{"formula": "SrMg₂Sn₂", "sg": "I4/mmm", "xc": "r2SCAN", "bulk modulus B [GPa]": 42}
{"formula": "ordered SrPt₂Ge₁.₅Si₀.₅", "sg": "P4̄m2", "xc": "r2SCAN", "bulk modulus B [GPa]": 112}
{"formula": "Ca₂PtN₂", "sg": "I4/mmm", "xc": "r2SCAN", "bulk modulus B [GPa]": 94}
{"formula": "ScPtAu₂", "sg": "P4/mmm", "case": "same cell size and shape as ScPtPd₂", "xc": "PBEsol", "bulk modulus B [GPa]": 265}
{"formula": "dicobalt carbide", "sg": "Pnnm", "xc": "r2SCAN", "bulk modulus B [GPa]": 246}
{"formula": "CsGaF₄", "sg": "P4/mmm", "xc": "PET-MAD-S 1.6 (machine-learned potential)", "bulk modulus B [GPa]": 57}
{"formula": "Ag₂Zr(PO₄)₂", "sg": "P3̄", "xc": "r2SCAN", "bulk modulus B [GPa]": 72}
{"formula": "CrPd₁₄Sn", "sg": "P4/mmm", "xc": "r2SCAN", "bulk modulus B [GPa]": 176}
{"formula": "ordered TiFeIrIn₀.₅Ga₀.₅", "sg": "P4̄m2", "xc": "r2SCAN", "bulk modulus B [GPa]": 178}
{"formula": "ZnRu₂O₆", "sg": "P4₂/mnm", "xc": "r2SCAN", "bulk modulus B [GPa]": 211}
{"formula": "Sc5Si9", "sg": "Amm2", "xc": "PBEsol", "bulk modulus B [GPa]": 103}
{"formula": "Mg₂AlTaN₄", "sg": "Pmn2₁", "xc": "r2SCAN", "bulk modulus B [GPa]": 151}
{"formula": "NbNi₃Zn₂", "sg": "P4/mmm", "xc": "r2SCAN", "bulk modulus B [GPa]": 182}
{"formula": "Sn4Te3Se", "sg": "Cmmm", "xc": "r²SCAN+rVV10", "bulk modulus B [GPa]": 48}
{"formula": "YNi₂P₂", "sg": "P4/nmm", "xc": "r2SCAN", "bulk modulus B [GPa]": 154}
{"formula": "La₂Co₂AlC", "sg": "Immm", "xc": "r2SCAN", "bulk modulus B [GPa]": 87}
{"formula": "La₄Pt₃Te", "sg": "P6₃/mmc", "xc": "r2SCAN", "bulk modulus B [GPa]": 71}
{"formula": "La₄Sb₂PSe", "sg": "P2/m", "xc": "r²SCAN+rVV10", "bulk modulus B [GPa]": 66}
{"formula": "Na₂BaCuV₂O₈", "sg": "C2/c", "xc": "r2SCAN", "bulk modulus B [GPa]": 73}
{"formula": "Zr₃RhAl₃Si₂", "sg": "P6̄2m", "xc": "r2SCAN", "bulk modulus B [GPa]": 146}
{"formula": "Y₃IrTe₂", "sg": "P3̄m1", "xc": "r2SCAN", "bulk modulus B [GPa]": 56}
{"formula": "SnBr₄·5H₂O", "sg": "C2/c", "xc": "r²SCAN+rVV10", "bulk modulus B [GPa]": 18}
{"formula": "Sr₂ZnN₂", "sg": "I4/mmm", "xc": "r²SCAN+rVV10", "bulk modulus B [GPa]": 75}
{"formula": "LaCu₂Ga₂", "sg": "I4/mmm", "xc": "r2SCAN", "bulk modulus B [GPa]": 92}